Calculated properties

Q: What does r²SCAN give for BaCr₂Se₂ (space group #139)?
A: The theoretical density is 5.70 g/cc, the decomposition energy ΔEd (compound minus competing phases) is 181 meV/atom and the cohesive energy Ec is 3.88 eV atom⁻¹.

Task: estimate the r²SCAN result for Co3PtN (space group P63/mmc).
Answer: theoretical density 11.70 g/cc, decomposition energy ΔEd (compound minus competing phases) 290 meV/atom, cohesive energy Ec 4.74 eV atom⁻¹ and DOS at EF 0.69 per eV per atom

Q: What does r²SCAN give for Re3Pd (space group P63/mmc)?
A: The theoretical density is 18.96 g/cc, the decomposition energy ΔEd (compound minus competing phases) is -59 meV/atom, the cohesive energy Ec is 6.74 eV atom⁻¹ and the DOS at EF is 0.35 per eV per atom.

Q: What does r2SCAN+D4 give for H₅IO₃ (space group #7)?
A: The theoretical density is 2.68 g/cc and the decomposition energy ΔEd (compound minus competing phases) is 41 meV/atom.